At the PBEsol level, Co2CrGaO6 (space group No. 146) (biaxially strained by -1.6% in the (0001) plane) shows a strain perpendicular to the (0001) plane of 1.754 %. According to r2SCAN, ordered In0.4Ga0.6As0.4Sb0.6 (space group No. 160) (biaxially strained by +1.6% in the (0001) plane) has a strain perpendicular to the (0001) plane of -0.768 %.